{"formula": "monoclinic Co₂Ni₅Rh₅", "sg": "No. 12", "xc": "r²SCAN", "volume of the conventional unit cell (24 atoms) [Å³]": 292.6}
{"formula": "tetragonal YScAl₂N₄", "sg": "No. 119", "xc": "HSE06", "volume of the conventional unit cell [Å³]": 174.0, "number of atoms in the cell": 16}